We ran optB86b-vdW on calcium iridium platinum silicide (CaIrPtSi2) [I-4m2, tetragonal] and found that its unit cell volume (10 atoms) is 168.2 Å³.
When Al4O4I3Br [Cm, monoclinic] is calculated with BEEF-vdW, the conventional cell volume is 491.9 Å³ and the number of atoms in the cell is 24.
When thorium hafnium oxide (ThHfO4) [I4_1/a, tetragonal] is calculated with r2SCAN+rVV10, the volume of the conventional unit cell (Z = 4) is 319.0 Å³.
We ran MACE-MPA-0 (machine-learned potential) on spinel ZnGa2O4 [Fd-3m] and found that its conventional cell volume is 605.6 Å³, its number of formula units Z is 8 and its volume per atom is 10.81 Å³.
We ran rVV10 on vanadium oxide (V2O5) [P-1, triclinic] and found that its conventional cell volume (Z = 2) is 184.5 Å³ and its volume per atom is 13.18 Å³.
We ran DFT (r2SCAN) on calcium technetium fluoride (CaTcF6) [R-3, rhombohedral] and found that its cell volume V (hexagonal axes) is 437.5 Å³, its number of atoms in the cell is 24 and its volume per atom is 18.23 Å³.
We ran hybrid DFT (HSE06) on intermetallic Ca4AgAu2Bi [R-3m, rhombohedral] and found that its volume of the conventional unit cell (hexagonal axes) is 650.1 Å³ and its number of formula units Z is 3.
We ran vdW-DF-cx on intermetallic WMn4Al [F-43m, cubic] and found that its unit cell volume (24 atoms) is 284.7 Å³ and its volume per atom is 11.86 Å³.
We ran DFT (r2SCAN) on barium rhodium oxide (BaRh2O4) [Fd-3m, cubic] and found that its unit cell volume (56 atoms) is 777.3 Å³.
When Cs2Te5 [C2/m] is calculated with PET-OMat-S (machine-learned potential), the cell volume V is 630.8 Å³ and the number of formula units Z is 2.
We ran DFT-LDA on FeNiAu2 [P4mm] and found that its unit cell volume is 55.21 Å³ and its number of formula units Z is 1.
We ran DFT (r2SCAN) on lanthanum palladium copper silicide (La2Pd3CuSi4) [P-4m2, tetragonal] and found that its volume of the conventional unit cell is 181.1 Å³ and its number of atoms in the cell is 10.